We ran r2SCAN meta-GGA on Au2CuPd9 [P4/mmm, No. 123] and found that its resistivity times mean free path along worst axis is 8.98 ×10⁻¹⁶ Ω m² and its spin polarisation of current is 4 %.

When B4NbV [P6/mmm, No. 191] is calculated with r2SCAN meta-GGA, the phonon-limited resistivity at 300 K along the best direction in r2SCAN, with any correction for spin-orbit coupling is 10.10 μΩ cm.